Simulation summary

We ran r2SCAN on Ag₉ZnAl₂ (P4/mmm) and found that its energy above hull (E_hull) is 44 meV/atom, its atomization energy per atom is 2.89 eV atom⁻¹, its N(E_F) is 0.28 per eV per atom, its band value of the electronic specific heat coefficient is 7.9 mJ/(mol K²) and its mass per unit volume is 9.09 g/cc.
We ran PBEsol+DMFT on CoPt₂Pd (R-3m) and found that its Sommerfeld coefficient is 62.60 mJ/(mol K²).
When TiWZn (P4/nmm) is calculated with r2SCAN, the energy above hull (E_hull) is 135 meV/atom, the atomization energy per atom is 4.77 eV atom⁻¹, the N(E_F) is 0.68 per eV per atom, the band value of the electronic specific heat coefficient is 4.80 mJ/(mol K²), the mass per unit volume is 10.49 g/cc and the spin-orbit-corrected formation energy per atom is -0.052 eV atom⁻¹.
When TiNi2Sn (Fm-3m) is measured, the Sommerfeld coefficient is 6.88 mJ/(mol K²) (Heusler). When TiNi₂Sn (Fm-3m) is calculated with PBEsol+DMFT, the Sommerfeld coefficient is 6.876 mJ/(mol K²).